Computed values

r2SCAN+D3(BJ) predicts that La3Al15Ge5O37 (Cc) (remark: doubtful: the cell isn't fully relaxed) has a cell volume V of 2434 Å³ and a number of atoms in the cell of 240.